Computed values

r2SCAN run on NaCa3GeSe3 [I-43m], neutral point defect V(Se), selenium chemical potential at its upper limit finished: formation energy = 4.80 eV